DFT results

crystal, space group, theory, perceptual lightness L*, redness (a*), b* coordinate in CIELAB colour space, chroma C*
rhombohedral PdPt2Sn4, R-3m, r2SCAN, 79, 4, -2, 4
hexagonal Ho5Tl3, P6_3/mcm, r2SCAN, 78, -3, 9, 9
trigonal Mg7Au2Ga, P3m1, r2SCAN, 85, -3, -2, 4
Ta2Ru5Si, Pbam, r2SCAN, 77, 0.00, -5, 5
CaMg2Ga, Cmcm, r2SCAN, 87, 0.00, -1, 1
cubic ScHfRu2, Fm-3m, r2SCAN, 74, -1, 4, 4
tetragonal Ca5AuZn2, I4/mcm, r2SCAN, 87, 0.00, -1, 1
rhombohedral La2Pd15Au2, R-3m, r2SCAN, 79, 0.00, 1, 1
Cu2PdGeSe4, I-42m, r2SCAN, 56, 8, 7, 10
YRuGa4, Pmma, r2SCAN, 77, -1, 1, 1
tetragonal Ca2Rh3IrAs4, P-4m2, r2SCAN, 76, 5, 8, 9
orthorhombic ScPdB4, Pbam, r2SCAN, 70, 1, -2, 2
orthorhombic Li2Rh3B2, Pbam, r2SCAN, 75, -2, 7, 7
tetragonal Mg3Pd12In, P4/mmm, r2SCAN, 81, 1, -3, 3
rhombohedral SrPd4Zn2Al, R-3m, r2SCAN, 81, 2, 10, 10
monoclinic FeSi2, C2/m, r2SCAN, 75, 0.00, -1, 1